Simulation summary

crystal  symmetry  method  result
MgCd$_2$Zn$_3$O$_6$  No. 156  B3LYP  conventional cell volume (Z = 1) 164.9 Å³
TiTa$_2$Mo  No. 131  PBEsol  conventional cell volume 265.9 Å³; number of formula units Z 4
Bi$_4$O$_4$Se$_3$  No. 38  HSE06  conventional cell volume (22 atoms) 433.4 Å³; volume per atom 19.70 Å³
Nb$_4$Si$_2$CN  No. 164  PBEsol  conventional cell volume 108.3 Å³; number of formula units Z 1; volume per atom 13.54 Å³
ZrPd$_2$Si$_2$  No. 139  LDA  conventional cell volume 152.3 Å³; number of atoms in the cell 10
ZrRhPdAg  No. 47  r2SCAN+SOC  conventional cell volume (Z = 1) 65.03 Å³
Ni$_3$Zn  No. 139  r2SCAN  conventional cell volume 88.23 Å³; number of formula units Z 2; volume per atom 11.03 Å³
MoCuPt  No. 107  r2SCAN  conventional cell volume (6 atoms) 84.22 Å³
Ta2TiC3  P-3m1  CHGNet 0.3.0 (machine-learned potential)  conventional cell volume (Z = 1) 65.64 Å³; volume per atom 10.94 Å³
ZnSeO4  P2/c  CHGNet 0.3.0 (machine-learned potential)  conventional cell volume 127.1 Å³; number of atoms in the cell 12
Hg$_4$ZnSeTe$_4$  No. 160  r2SCAN+D3(BJ)  conventional cell volume (hexagonal axes, 30 atoms) 968.3 Å³; volume per atom 32.28 Å³
TlAg2Np3S8  R3m  r2SCAN+rVV10  conventional cell volume (hexagonal axes) 1040 Å³; number of atoms in the cell 42
Mg$_2$SbN  No. 194  r2SCAN  conventional cell volume 133.4 Å³; number of formula units Z 2; volume per atom 16.68 Å³
TiN  -  PBEsol  conventional cell volume 74.34 Å³; number of atoms in the cell 8
ScTiBe$_2$Ge$_2$  No. 194  r2SCAN  conventional cell volume (12 atoms) 173.0 Å³
SrAg$_2$S$_2$  No. 139  r2SCAN  conventional cell volume 214.6 Å³; number of atoms in the cell 10
Cu$_2$Mg$_5$V$_2$O$_{12}$  No. 12  HSE06  conventional cell volume (Z = 2) 431.8 Å³
CuInSSe  P3m1  PET-MAD-S 1.6 (machine-learned potential)  conventional cell volume (Z = 1) 92.05 Å³
V$_5$Mo  No. 164  PET-OMAD-S (machine-learned potential)  conventional cell volume 79.83 Å³; number of atoms in the cell 6
C14H16Ag2F6N6O8S2  C2/m  r2SCAN+rVV10  conventional cell volume 1162 Å³; number of atoms in the cell 108
Li6Ba2Au  P-3m1  r2SCAN+rVV10  conventional cell volume (18 atoms) 518.4 Å³
GdNi$_2$Ge  No. 194  PBE+U  conventional cell volume 379.0 Å³; number of atoms in the cell 24
Ti2GaN  R-3m  optB86b-vdW  conventional cell volume (hexagonal axes) 154.9 Å³; number of atoms in the cell 12
SiO$_2$  No. 70  PBE  conventional cell volume (Z = 16) 673.8 Å³
antiperovskite Sr3SnO  Pm-3m  LDA  conventional cell volume (5 atoms) 126.8 Å³
B$_2$Al$_4$As$_5$P  No. 156  LC-ωPBE  conventional cell volume 223.4 Å³; number of atoms in the cell 12
L12 CrNi$_3$  -  OFR2  conventional cell volume (4 atoms) 42.91 Å³; volume per atom 10.73 Å³
TiCoPtZn  I-4m2  PBEsol  conventional cell volume 106.9 Å³; number of formula units Z 2
Mg$_2$AsF  No. 160  PBE  conventional cell volume (hexagonal axes, Z = 3) 229.0 Å³
AcAgSb2  P4/nmm  r2SCAN+rVV10  conventional cell volume (8 atoms) 226.6 Å³
W$_2$IrRh  No. 139  vdW-DF-cx  conventional cell volume 116.9 Å³; number of formula units Z 2
Ge$_3$Si$_5$  No. 156  Tersoff (force field)  conventional cell volume 167.7 Å³; number of formula units Z 1